Task: estimate the r2SCAN result for Ba8Al16O31 (C2).
Answer: average volume per atom 15.0 Å3/atom

Q: What does PBEsol give for TiMo2Ni9 (#69)?
A: The average volume per atom is 11.4 Å3/atom.